First-principles data

Calculations on PtIrSc2 (P4/mmm, No. 123) with r²SCAN yield a unit cell volume of 68.56 Å³ and a number of atoms in the cell of 4.
With PET-OMat-S+D3(BJ) (machine-learned potential), we obtain for La2Na2NCl5 (I4/mmm, No. 139) a unit cell volume of 541.9 Å³, a number of formula units Z of 2 and a volume per atom of 27.09 Å³.
With r²SCAN+rVV10, we obtain for C8H8Br2N2O3 (Cc, No. 9) a unit cell volume (Z = 4) of 998.2 Å³.
With GGA-PBE, we obtain for Sn2Cs2Cl3Br3 (Amm2, No. 38) a unit cell volume (20 atoms) of 764.6 Å³.